Calculated properties

- GeNbTe6 (C2/m): r2SCAN+rVV10 exfoliation energy normalised by in-plane area 22.4 meV Å⁻², E_exfoliation 97 meV/atom, Fermi-level DOS of the isolated layer 0.37 per eV per atom, monolayer work function 4.39 eV, monolayer total magnetic moment 0.35 μB per formula unit
- BiFe(SeO3)3 (P212121): HSE06 largest sphere-integrated Fe moment magnitude 4.05 Bohr magnetons
- perovskite YVO3 (Pnma): r2SCAN+rVV10 bulk modulus 204 GPa
- barium pyroborate (P21/c): r²SCAN mean Ba Bader volume 26.0 Å³, mean B Bader volume 1.8 Å³, mean O Bader volume 17.8 Å³
- selenium disulfide (P1), free holes: HSE06 + SOC maximum PF/τ at 300 K 11 ×10¹⁰ W/(m K² s), maximum PF/τ at 600 K 25 ×10¹⁰ W/(m K² s), maximum PF/τ at 900 K 39 ×10¹⁰ W/(m K² s)
- Y4BiTe3 (I4/mmm): r2SCAN+rVV10 DOS at the Fermi level (SOC included) 0.51 per eV per atom
- LaNiO3 (Pnma): r2SCAN+U 5d-projected local density of states at the Fermi level per eV per lanthanum atom 0.006, 4f-projected local density of states at the Fermi level per eV per lanthanum atom 0.004, 3d-projected local density of states at the Fermi level per eV per nickel atom 0.17, 2p-projected local density of states at the Fermi level per eV per oxygen atom 0.14
- SrHfWO6 (P-31c): r²SCAN DOS effective mass md* of the conduction band 2.1 m_e, Nc at 300 K 7.9e+19 cm^-3, energy offset of the second conduction band from the first 0.03 eV, hole effective mass 3.5 m_e, density-of-states mass md* for holes 6.9 m_e, Nv at 300 K 4.6e+20 cm^-3